defect chalcopyrite zinc indium selenide | HSE06 | volume of the conventional unit cell 388.4 Å³ | number of atoms in the cell 14
hexagonal tungsten molybdenum telluride WMoTe4 (P-6m2, hexagonal) | rVV10 | volume of the conventional unit cell 159.6 Å³ | number of atoms in the cell 6
monoclinic gallium indium yttrium nitride GaInY2N4 (P2/m, monoclinic) | PBEsol | volume of the conventional unit cell 101.1 Å³ | number of atoms in the cell 8
monoclinic cesium zinc oxide Cs4ZnO3 (P21/c, monoclinic) | r2SCAN+rVV10 | volume of the conventional unit cell (Z = 4) 817.3 Å³ | volume per atom 25.54 Å³
monoclinic copper dibromide (P21/c, monoclinic) | r2SCAN+rVV10 | volume of the conventional unit cell 144.7 Å³ | number of formula units Z 2
monoclinic SnSiSSe3 (Cm, monoclinic) | rev-vdW-DF2 | volume of the conventional unit cell 282.8 Å³ | number of atoms in the cell 12
ZrZn (Pm-3m) | r²SCAN | volume of the conventional unit cell 36.67 Å³ | number of formula units Z 1
monoclinic antimony(III) bromide (C2/m, monoclinic) | PET-MAD-S 1.6+D3(BJ) (machine-learned potential) | volume of the conventional unit cell (Z = 4) 534.2 Å³